First-principles data

monoclinic HgZnSn$_2$Sb$_4$ [No. 5] was studied in MACE-MPA-0 (machine-learned potential), where its unit cell volume equals 545.2 Å³, its number of formula units Z equals 2 and its volume per atom equals 34.08 Å³. cubic double perovskite Sr$_2$AlTaO$_6$ was studied in HSE06, where its cell volume V (Z = 4) equals 471.7 Å³. Within r2SCAN, LiDyTi2O6 [Pmc21] is found to have a cell volume (Z = 2) of 216.0 Å³. AlHfVO6 [Cm] was studied in r2SCAN, where its unit cell volume (18 atoms) equals 193.5 Å³. Within r2SCAN, monoclinic Rb$_3$Tl$_2$PuO$_6$ [No. 12] is found to have a cell volume V (Z = 2) of 481.0 Å³. monoclinic Cs$_2$Al$_2$P$_2$S [No. 12] was studied in r2SCAN, where its cell volume V equals 391.8 Å³ and its number of atoms in the cell equals 14. Within r²SCANh, tetragonal CaTi$_2$O$_4$ [No. 88] is found to have a volume of the conventional unit cell (28 atoms) of 349.2 Å³. Within r2SCAN, CsLi3I4 [Cmcm] is found to have a volume of the unit cell of 1129 Å³ and a number of atoms in the cell of 32.